Mg2La3Zn (No. 65)
functional: r2SCAN
density: 4.960 g/cm³
mean distance to the nearest neighbour: 3.301 Å
lattice constant a: 5.510 Å
lattice constant b: 16.62 Å
lattice constant c: 3.882 Å
mean distance from the Zn site to its 8 nearest neighbours: 3.294 Å

La2CuAu3Ge4 (No. 115)
functional: r2SCAN
density: 9.93 g/cm³

Ba2SmMgN3 (No. 123)
functional: r2SCAN
density: 5.57 g/cm³
energy above competing phases: 353 meV/atom

HfSi2N4 (No. 166)
functional: r2SCAN
density: 6.17 g/cm³
energy above competing phases: 221 meV/atom
cohesive energy: 6.24 eV/atom